Simulation summary

Task: estimate the r2SCAN+rVV10 result for rhombohedral NaHoS2(10-14) with an AlB2-type YSi2(10-10) overlayer (remark: this method failed a lab check: work of separation).
Answer: work of separation W_sep 0.67 J m⁻²

Q: What does r2SCAN+U+rVV10 give for NiMn2O8 [P-3] (remark: without LO-TO splitting)?
A: The highest phonon wavenumber at q = 0 (without LO–TO splitting) is 1048 cm⁻¹.

Q: What does PBE0 give for NaFeO6Cl [#149]?
A: The lowest zone-center optical phonon frequency (negative if imaginary) is 147.1 cm⁻¹.

Q: What does HSE give for Ba2PmAg5S6 [#12] (remark: 4f levels left out)?
A: The calculated bandgap energy is 2.1 eV.